According to PBEsol+D3, MgGaAlSe3Te (space group P1) has a unit cell volume (7 atoms) of 182.2 Å³.

According to r2SCANh, beta-Fe2O(PO4) (space group I41/amd) has a unit cell volume (32 atoms) of 355.5 Å³ and a volume per atom of 11.11 Å³.

According to r2SCAN+rVV10, Mg3GeSb4(BF4)4F18 (space group P1, triclinic) has a unit cell volume (46 atoms) of 589.7 Å³ and a volume per atom of 12.82 Å³.

According to GFN1-xTB (tight binding), CSi9 (space group I-4, tetragonal) has a unit cell volume of 385.5 Å³, a number of formula units Z of 2 and a volume per atom of 19.27 Å³.

According to PET-OMat-S (machine-learned potential), α-Sr2CrO4 (space group I4/mmm) has a unit cell volume (14 atoms) of 188.3 Å³ and a volume per atom of 13.45 Å³.

At the r2SCAN+rVV10 level, LiCuIn2Te4 (space group I-4, tetragonal) shows a unit cell volume of 497.1 Å³, a number of formula units Z of 2 and a volume per atom of 31.07 Å³.

At the r²SCAN level, Y2Ru12Si7 (space group P-6, hexagonal) shows a unit cell volume (Z = 1) of 309.1 Å³ and a volume per atom of 14.72 Å³.

According to PBEsol, MoCuAl (space group P4/nmm) has a unit cell volume of 83.10 Å³, a number of formula units Z of 2 and a volume per atom of 13.85 Å³.

According to r²SCAN, La2CuSiN4 (space group C2/m, monoclinic) has a unit cell volume of 470.1 Å³, a number of formula units Z of 4 and a volume per atom of 14.69 Å³.

At the LDA level, double perovskite Ba2InSbO6 shows a unit cell volume (40 atoms) of 551.8 Å³ and a volume per atom of 13.79 Å³.

At the r²SCAN level, Mo4C (space group Pmn2_1, orthorhombic) shows a unit cell volume (Z = 4) of 276.2 Å³.

At the r²SCAN level, Hg4In2O7 (space group P6_3/mmc, hexagonal) shows a unit cell volume of 414.7 Å³ and a number of atoms in the cell of 26.

At the r²SCAN level, Fe2As3Se (space group Pm, monoclinic) shows a unit cell volume (6 atoms) of 94.32 Å³ and a volume per atom of 15.72 Å³.

At the PBE level, MgCuSSe (space group P3m1, trigonal) shows a unit cell volume of 88.75 Å³ and a number of formula units Z of 1.

According to r²SCAN, skutterudite IrP3 has a unit cell volume of 520.3 Å³ and a number of formula units Z of 8.

According to MACE-MPA-0 (machine-learned potential), SmAuSi (space group P4/nmm, tetragonal) has a unit cell volume (Z = 2) of 131.3 Å³.